Simulation summary

gamma-InSe; HSE06+D3(BJ); cell volume V (hexagonal axes, 12 atoms): 337.0 Å³; volume per atom: 28.08 Å³